DFT results

In$_{4}$N$_{2}$PAs [P3m1]; DFT-r2SCAN; conventional cell volume (8 atoms): 166.7 Å³
Ag$_{2}$AuNi$_{3}$ [P$\bar{3}$m1]; DFT-PBE; unit cell volume: 85.55 Å³; number of atoms in the cell: 6